Simulation summary

* SrBa (space group Pm-3m): BLYP cell volume V 112.2 Å³, number of formula units Z 1